## Ca5AuSi2 in I4/mcm
r²SCAN results
wavelength of the reflectance dip: 590 nm
R at the reflectance dip: 39 %